DFT results

PET-OMAD-S (machine-learned potential) gives TiIr₂Au (space group P4/mmm) a cell volume of 58.72 Å³ and a number of atoms in the cell of 4.
DFT-PBEsol predicts that Pd2Si (space group P-62m) has a cell volume of 125.0 Å³ and a number of formula units Z of 3.